Simulation summary

Within r2SCAN+U, Sr₂NiCmO₆ (Fm3̄m) is found to have a CBM effective mass of 0.80 m₀.
Within r2SCAN+rVV10, Fr2TlScCl6 (Fm-3m) is found to have a CBM effective mass of 6.70 m₀.
CaAgSCl (R3̄m) was studied in r2SCAN+D4, where its CBM effective mass equals 0.50 m₀.
Within vdW-DF2, Lu4Te5S (Pm) (remark: doubtful) is found to have a CBM effective mass of 0.56 m₀.
MgZnGe2O6 (C2/c) was studied in vdW-DF-cx, where its CBM effective mass equals 0.31 m₀.
CdBeTe₂ (Pmc2₁) was studied in r2SCAN+rVV10, where its CBM effective mass equals 0.35 m₀.
Within r²SCAN, SrTiF₆ (Fm3̄m) (remark: doubtful) is found to have a CBM effective mass of 5.63 m₀.
SrCa₂Se₃ (P3̄m1) was studied in GGA-PBEsol, where its CBM effective mass equals 0.37 m₀.
Within r2SCAN+U+rVV10, TlCaMoCl₆ (P3̄1c) is found to have a CBM effective mass of 4.50 m₀.
LaYSe₄ (C2/m) was studied in MS1, where its CBM effective mass equals 0.61 m₀.
Within r2SCAN+rVV10, Ba₂LaPaAs₄ (P2/m) is found to have a CBM effective mass of 0.42 m₀.
Within r2SCAN+rVV10, Cs₂GdScSe₄ (P3̄m1) is found to have a CBM effective mass of 0.70 m₀.